Calculated properties

| compound | symmetry | theory | result |
|---|---|---|---|
| MgCd4BeS3Te3 | Cm | WC | conventional cell volume (24 atoms) 636.1 Å³ |
| HfZrRh2P2 | R3m | PET-MAD-S 1.6+D3(BJ) (machine-learned potential) | conventional cell volume (hexagonal axes, 18 atoms) 316.9 Å³; volume per atom 17.61 Å³ |
| Ca2TiSnO6 | P4/mmm | CHGNet 0.3.0 (machine-learned potential) | conventional cell volume (Z = 1) 126.1 Å³; volume per atom 12.61 Å³ |
| ScTiIrGa | P4mm | HSE12 | conventional cell volume (Z = 1) 65.84 Å³ |
| Ti2TaGe | Fm-3m | r²SCAN | conventional cell volume 256.4 Å³; number of atoms in the cell 16 |
| Sc2O3 | R-3c | PBEsol | conventional cell volume (hexagonal axes, 30 atoms) 347.2 Å³; volume per atom 11.57 Å³ |
| ZnLuAlSeTe3 | P1 | r²SCAN | conventional cell volume (Z = 1) 227.6 Å³ |
| Hg2SeTe | I-42d | Stillinger-Weber (force field) | conventional cell volume 492.9 Å³; number of formula units Z 4 |
| Pb2SeTe | P3m1 | PBE | conventional cell volume (4 atoms) 163.8 Å³ |
| C15 MgZn2 | Fd-3m | PBE | conventional cell volume (24 atoms) 401.1 Å³ |
| RbNaPbO3 | P21/m | r²SCAN+rVV10 | conventional cell volume 196.8 Å³; number of atoms in the cell 12; volume per atom 16.40 Å³ |
| Ge5S2SeTe2 | C2/m | MACE-MPA-0 (machine-learned potential) | conventional cell volume 466.2 Å³; number of formula units Z 2; volume per atom 23.31 Å³ |